compound & space group & system & functional & result \\
\hline
Bi2Ge3Se6 & R3m & - & r2SCAN+rVV10 & slope of ω(P) for the highest-energy phonon 3.4 cm-1/GPa; Grueneisen coefficient of the highest-lying vibrational mode 0.44; minimum mode Grüneisen parameter γ$_{min}$ (ω ≥ 50 cm-1) -0.39; B 30 GPa \\
ordered TaZrInAl$_{0.5}$Ga$_{0.5}$ & P4mm, No. 99 & periodic 3/3 multilayer & PET-OMAD-S (machine-learned potential) & V/N 18.6 Å3/atom \\
Lu$_{2}$YMgO & No. 123 & - & MACE-MPA-0 (machine-learned potential) & lowest zone-centre optic mode frequency (negative when imaginary) 81.35 cm⁻¹ \\
AlB$_{2}$N$_{3}$ & No. 8 & -3% uniaxial strain along [100], other dimensions held & HSE06 & theoretical VBM–CBM gap 3.96 eV \\